compound & symmetry & method & result & measured \\
\hline
LaCu4Ag & F-43m & DFT-r2SCAN & density 8.71 g/cm³; energy above the convex hull of competing phases 9 meV/atom; cohesive energy per atom 3.88 eV/atom; DOS(EF) 0.42 per eV per atom & - \\
CsRb(N3)2 & P4/nbm & DFT-r2SCAN & density 3.12 g/cm³; energy above the convex hull of competing phases 1 meV/atom; cohesive energy per atom 3.96 eV/atom & - \\
Na2U3F12 & P3 & DFT-r2SCAN & density 6.77 g/cm³; energy above the convex hull of competing phases -5 meV/atom; cohesive energy per atom 5.52 eV/atom; DOS(EF) 0.70 per eV per atom & - \\
CaCdO2 & P4/mmm & DFT-r2SCAN & density 5.73 g/cm³; energy above the convex hull of competing phases -4 meV/atom; cohesive energy per atom 4.46 eV/atom & - \\
NbBeC & P-6m2 & DFT-r2SCAN & density 6.72 g/cm³; cohesive energy per atom 6.20 eV/atom; DOS(EF) 0.372 per eV per atom & - \\
CaCo4O8 & C2/m & r²SCAN+U & density 4.49 g/cm³; energy above the convex hull of competing phases 36 meV/atom & - \\
Rh2Be & I4/mcm & DFT-PBEsol & density 10.34 g/cm³; DOS(EF) 1.66 per eV per atom & - \\
tantalum dioxyfluoride (TaO2F) & Pmma & r²SCAN+rVV10 & density 6.48 g/cm³; cohesive energy per atom 6.99 eV/atom & - \\
Rb2AgFeCl6 & R-3m & r²SCAN+rVV10 & density 3.47 g/cm³; energy above the convex hull of competing phases 17 meV/atom; cohesive energy per atom 3.33 eV/atom & - \\
Sr2Lu2O5 & P2_1/m & DFT-r2SCAN & density 7.52 g/cm³; energy above the convex hull of competing phases 48 meV/atom; cohesive energy per atom 6.38 eV/atom & - \\
tausonite (strontium titanate) & - & DFT-r2SCAN & density 5.11 g/cm³; energy above the convex hull of competing phases -46 meV/atom; cohesive energy per atom 6.45 eV/atom & density = 5.117 g/cm³ (single crystal) \\
RbNaSb2O6 & P-31m & r²SCAN+rVV10 & density 4.55 g/cm³; energy above the convex hull of competing phases 53 meV/atom; cohesive energy per atom 4.24 eV/atom & - \\
YCuGe & P6_3mc & DFT-PBE & density 6.49 g/cm³; energy above the convex hull of competing phases -54 meV/atom; cohesive energy per atom 4.52 eV/atom; DOS(EF) 0.21 per eV per atom & - \\
B2 ScPt & Pm-3m & r²SCAN+rVV10 & density 11.37 g/cm³; cohesive energy per atom 6.46 eV/atom; DOS(EF) 0.54 per eV per atom & - \\
CsAuI2 & I-42m & r²SCAN+rVV10 & density 5.63 g/cm³; energy above the convex hull of competing phases 63 meV/atom; cohesive energy per atom 2.77 eV/atom & - \\
Ra(PF6)2 & P-1 & r²SCAN+rVV10 & density 4.33 g/cm³; energy above the convex hull of competing phases -97 meV/atom; cohesive energy per atom 4.47 eV/atom & - \\
NaBeAs & P63/mmc & DFT-r2SCAN & density 3.17 g/cm³; energy above the convex hull of competing phases -126 meV/atom; cohesive energy per atom 3.12 eV/atom & density = 3.16 g/cm³ (Ni2In type, directly measured density) \\
NaAgCrO4 & I-4 & DFT-PBE & density 3.25 g/cm³; cohesive energy per atom 4.40 eV/atom & - \\
La2GaAlO6 & C2/m & DFT-r2SCAN & density 6.89 g/cm³; energy above the convex hull of competing phases 4 meV/atom; cohesive energy per atom 6.42 eV/atom & - \\
KVCl3 & P-1 & r²SCAN+rVV10 & density 2.71 g/cm³; energy above the convex hull of competing phases -19 meV/atom; cohesive energy per atom 3.97 eV/atom & - \\
Zr2BBr2 & R-3m & r²SCAN+D4 & density 5.50 g/cm³; DOS(EF) 0.24 per eV per atom & - \\
ZrNi3 & P63/mmc & DFT-r2SCAN & density 8.66 g/cm³; energy above the convex hull of competing phases -31 meV/atom; cohesive energy per atom 5.35 eV/atom; DOS(EF) 0.18 per eV per atom & - \\
SnNbS2 & P6_3/mmc & r²SCAN+rVV10 & density 5.48 g/cm³; energy above the convex hull of competing phases -20 meV/atom; cohesive energy per atom 5.11 eV/atom; DOS(EF) 0.27 per eV per atom & density = 5.51 g/cm³ (X-ray density, X-ray powder diffraction) \\
thortveitite-type manganese pyrophosphate & C2/m & r²SCAN+U & density 3.71 g/cm³ & density = 3.71 g/cm³ \\